Computed values

crystal; space group; theory; unit-cell volume (5 atoms) [Å³]
PbSc3C; Pm-3m; PBE; 94.84